formula	symmetry	system	theory	remark	result
BaCu4As2	R-3m	(10-14) slab	PBEsol	-	work function 3.65 eV
SrMgAu4Al2	R-3m	-	r2SCAN	metallic, and in good metals electrons carry most of the heat	bulk over shear modulus 2.47; longitudinal sound speed 3.50 km/s; transverse sound speed 1.79 km/s; mean sound speed 2.01 km/s; Debye temperature 220 K; minimum lattice thermal conductivity 0.53 W/(m K)
ReOF4	C2/c	(001) surface, ending in F (out of ReF2) over O, F, Re, 2 F, F, F, ReF (out of ReF2), F, O, O, F, ReF2, O, F, F, Re, F, 2 F, 2 F, F, Re, F, F, O, ReF2 and F	r2SCAN+rVV10	-	computed gap at face 1.57 eV
Ti2NbIn	Cmcm	(001) surface, 7.1 Å film	HSE12s	-	computed band gap 0.00 eV
NaCrSeS	R3m	at 600 K	r2SCAN	-	lattice thermal conductivity within one 100 nm grain (a) 3.5 W/(m K); lattice thermal conductivity within one 100 nm grain (b) 3.5 W/(m K); lattice thermal conductivity within one 100 nm grain (c) 0.90 W/(m K)
K2LiScCl6	I4/m	-	MACE-MPA-0+D3(BJ) (machine-learned potential)	-	bulk modulus 28 GPa
Zn4Se3S	P-43m	fluorine-on-sulfur substitution	HSE06	-	transition level above valence band (+1/-1) 2.22 eV; transition level below conduction band (+1/-1) 0.37 eV
ZnC2S2O6F6	R-3	-	r2SCAN+rVV10 shifted to the HSE06 gap	-	refractive index at 589 nm (across c) 1.56; refractive index at 589 nm (along c) 1.51
Ir3Al4	R-3m	neutral aluminum monovacancy (13-fold site), 28-atom cell, Al-rich	rev-vdW-DF2	doubtful: it includes the strain energy of another functional's geometry	defect formation energy 3.39 eV
Nd2InGa	P4/mmm	on the lattice of La2InGa	PBEsol	-	mean distance to the nearest neighbour 3.252 Å; mean distance from the Nd site to its 14 nearest neighbours 3.513 Å
Ga4P3As	R3m	silicon-on-gallium substitution (site 6 of 8), 1 in 24	PBEsol	-	computed gap between filled and empty levels 0.000 eV
Sr2NiPd4Sb3	P-4m2	-	r2SCAN	-	electrons per atom (filled shells, Sb 5p) 3.8; band centre from the Fermi level (filled shells, Sb 5p) -3.26 eV